Calculated properties

According to DFT-r2SCAN, titanium monotelluride in No. 187 (at the lattice parameters of ZrTe) has a mean distance to the nearest neighbour of 2.928 Å and a mean distance from the Ti site to its 6 nearest neighbours of 2.928 Å.
At the DFT-PBEsol level, a (100)-oriented surface of CeTiGe in No. 129 (slab thickness = 10.0 Å) shows a mean distance to the nearest neighbour of 2.748 Å and a shortest distance between two atoms of 2.602 Å.
At the DFT-PBEsol level, a film, in (100) orientation, of Ru$_3$CoAl$_4$ (~8 Å slab cut parallel to {110} of the cubic parent structure, with Cu occupying the outermost Al sites) shows a mean distance to the nearest neighbour of 2.488 Å, a height between the outermost atoms of 6.551 Å and a distance from a replaced site to the nearest atom of the rest of the film of 2.476 Å.
At the DFT-r2SCAN level, Al$_7$P$_3$As$_3$Sb in No. 160 (at the lattice parameters of Ga$_7$P$_3$As$_3$Sb) shows a mean distance to the nearest neighbour of 2.414 Å and a mean distance from the Al site to its 4 nearest neighbours of 2.445 Å.
According to DFT-r2SCAN, cobalt aluminide in No. 198 (at the lattice parameters of PtAl) has a mean distance to the nearest neighbour of 2.477 Å and a mean distance from the Co site to its 7 nearest neighbours of 2.617 Å.
According to DFT-r2SCAN, a (101)-oriented surface of CuSn$_4$ in No. 125 (slab thickness = 4.3 Å) has a mean distance to the nearest neighbour of 2.605 Å, a distance between the film's outermost nuclei of 3.056 Å and a shortest distance between two atoms of 2.568 Å.
According to DFT-r2SCAN, Hg$_7$S$_5$Te$_2$ in No. 160 (at the lattice parameters of Cd$_7$S$_5$Te$_2$) has a mean distance to the nearest neighbour of 2.583 Å and a mean distance from the Hg site to its 4 nearest neighbours of 2.635 Å.
At the DFT-PBEsol level, Nb4Zn3 in P6/mmm (on the lattice of Nb4Al3) shows a mean distance to the nearest neighbour of 2.611 Å and a mean distance from the Zn site to its 12 nearest neighbours of 2.795 Å.
According to DFT-PBEsol, Hg$_3$SeTe$_2$ in No. 119 (+2.4% [100]/[001] shear strain) has a mean distance to the nearest neighbour of 2.748 Å, a shortest distance from Te to its first shell of neighbours of 2.802 Å and a longest distance from Te to its first shell of neighbours of 2.819 Å.
At the DFT-PBEsol level, CuAsSe$_4$ in No. 12 (+3.6% [100]/[010] shear strain) shows a mean distance to the nearest neighbour of 2.501 Å, a shortest distance from Cu to its first shell of neighbours of 2.469 Å and a longest distance from Cu to its first shell of neighbours of 2.617 Å.
At the DFT-PBEsol level, a (11$\bar{2}$0)-oriented surface of RbAgF$_2$ in No. 166 (slab thickness = 12.3 Å) shows a mean distance to the nearest neighbour of 2.173 Å, a distance between the film's outermost nuclei of 10.09 Å and a shortest distance between two atoms of 2.006 Å.
According to DFT-r2SCAN, nickel carbide in No. 182 (under biaxial strain of +2.25% in the (10$\bar{1}$0) plane, other dimensions fixed) has a mean distance to the nearest neighbour of 1.889 Å, a shortest distance from C to its first shell of neighbours of 1.889 Å and a longest distance from C to its first shell of neighbours of 1.899 Å.